Calculated properties

Calculations on V5NiIr4 (space group P4/mmm) with r2SCAN with spin–orbit coupling yield an orbital moments (spins along c, Ni) of 0.039 μB and an orbital moments (spins along a, Ni) of 0.024 μB.
Calculations on LaCrC (space group P4/nmm) with r2SCAN with spin–orbit coupling yield an orbital moments (spins along c, Cr) of -0.010 μB and an orbital moments (spins along a, Cr) of -0.013 μB.
With r2SCAN with spin–orbit coupling, we obtain for CoPd3 (space group P63/mmc) an orbital moments (spins along c, Co) of 0.084 μB, an orbital moments (spins along c, Pd) of 0.034 μB, an orbital moments (spins along [120], Co) of 0.084 μB and an orbital moments (spins along [120], Pd) of 0.030 μB.
With r2SCAN with spin–orbit coupling, we obtain for ZrNi4Rh (space group F-43m) an orbital moments (spins along a, Zr) of -0.004 μB, an orbital moments (spins along a, Ni) of 0.026 μB and an orbital moments (spins along a, Rh) of 0.047 μB.